Crystal & Space group & Method & Remark & Total magnetic moment [μB per formula unit] \\
\hline
Sm$_{2}$OS$_{2}$ & P2$_{1}$/c & DFT-HSE06 & 4f moments left out & 0.00 \\
MoW$_{2}$TaNaO$_{12}$ & C2/c & DFT-HSE06 & - & 0.00 \\
Fe$_{3}$CeB$_{2}$ & P6/mmm & DFT-PBEsol & another spin order may be lower & 0.50 \\
Zn$_{4}$CuNi$_{2}$ & I4/mmm & DFT-r2SCAN & - & 0.29 \\
MoSn$_{2}$SiO$_{6}$ & R3 & LAK & another spin order may be lower & 2.0 \\
Ca$_{2}$CoHfO$_{6}$ & P2$_{1}$/c & r2SCAN+U & - & 0.00 \\
PtGe$_{2}$ & Cmce & optB86b-vdW & - & 0.00 \\
PbCa$_{2}$N$_{2}$ & P4$_{2}$/mbc & DFT-r2SCAN & - & 0.00 \\
Sn3V2S2Se8 & P3m1 & revTPSS & another spin order may be lower & 2.28 \\
PdCo & P3m1 & DFT-PBEsol & another spin order may be lower & 2.11 \\
Ga$_{3}$Co$_{7}$ & C2/m & GAM & - & 9.46 \\
SnPd$_{2}$Ti$_{2}$ & R$\bar{3}$m & vdW-DF & - & 1.71 \\